1. Hf3FePd12 (P4/mmm): r2SCAN PDOS(EF) of hafnium 5d orbitals per eV per atom of Hf 0.11, PDOS(EF) of iron 3d orbitals per eV per atom of Fe 0.35, PDOS(EF) of palladium 4d orbitals per eV per atom of Pd 0.023